Calculated properties

Compound  Symmetry  Method  Remark  Result
trigonal Ra3AmTa2O9  P-3m1, #164  r²SCAN  -  cell volume V 237.2 Å³; number of atoms in the cell 15
CsSnBr2F  Cm  HSE06  -  conventional cell volume 356.1 Å³; number of formula units Z 2
orthorhombic SmRhBi  Pnma, #62  r²SCAN  -  unit cell volume (12 atoms) 278.5 Å³; volume per atom 23.21 Å³
orthorhombic Mg2SiO4 (magnesium orthosilicate)  Fddd, #70  r²SCAN  -  unit cell volume 580.5 Å³; number of formula units Z 8; volume per atom 10.37 Å³
trigonal PbAs2O6  P-31m, #162  PET-MAD-S 1.6 (machine-learned potential)  -  unit cell volume 114.8 Å³; number of formula units Z 1
NaSnF2Br  P21/m  PBEsol  -  unit cell volume (10 atoms) 204.2 Å³
LiZn2AlSe4  I-4  sX-LDA  -  unit cell volume (Z = 2) 352.2 Å³; volume per atom 22.01 Å³
triclinic Mn3HgTe4  P1, #1  PBEsol  -  volume of the conventional unit cell 241.8 Å³; number of atoms in the cell 8
Ga3AlAs3Sb  R3m  LDA  -  unit cell volume (hexagonal axes, 24 atoms) 567.1 Å³; volume per atom 23.63 Å³
tetragonal RbAg2AsO4  I-42m, #121  HSE06  -  cell volume 262.1 Å³; number of atoms in the cell 16; volume per atom 16.38 Å³
orthorhombic RhAgCu2  Pmm2, #25  r²SCAN  -  unit-cell volume 108.6 Å³; number of atoms in the cell 8
kesterite CZTSe  -  vdW-DF2  -  conventional cell volume 422.5 Å³; number of formula units Z 2
tetragonal TiMoCo6  I4/mmm, #139  EAM (force field)  -  unit cell volume 199.4 Å³; number of formula units Z 2
Be2CuH6  C222  PET-MAD-S 1.6 (machine-learned potential)  -  cell volume (Z = 2) 145.4 Å³; volume per atom 8.076 Å³
B2 GdMg  Pm-3m  r²SCAN  -  unit-cell volume 56.09 Å³; number of atoms in the cell 2
trigonal BaMgO2  P3121, #152  HSE06  -  unit cell volume 202.8 Å³; number of formula units Z 3; volume per atom 16.90 Å³
orthorhombic SrCuScTe3  Cmcm, #63  r2SCAN+rVV10  -  volume of the conventional unit cell (24 atoms) 659.8 Å³
monoclinic In2AlAsSe3  Cm, #8  r2SCAN+rVV10  -  unit-cell volume (14 atoms) 380.9 Å³
orthorhombic Hf3Ni2Si3  Cmcm, #63  r²SCAN  -  volume of the conventional unit cell 481.9 Å³; number of formula units Z 4
tetragonal MnSn4Te5  I4, #79  PBEsol  not the ground state  volume of the conventional unit cell (20 atoms) 591.0 Å³; volume per atom 29.55 Å³
monoclinic AuPd3Sn4  C2/m, #12  PET-OMat-S (machine-learned potential)  -  volume of the unit cell (Z = 2) 342.0 Å³
trirutile zinc tantalate  -  PET-OMat-S (machine-learned potential)  -  volume of the unit cell (Z = 2) 213.6 Å³
triclinic C18H12CuS12  P-1, #2  r2SCAN+D3(BJ)  -  unit cell volume (43 atoms) 535.4 Å³
orthorhombic CaV3O7  Pnma, #62  r2SCAN+U  -  conventional cell volume 573.8 Å³; number of atoms in the cell 44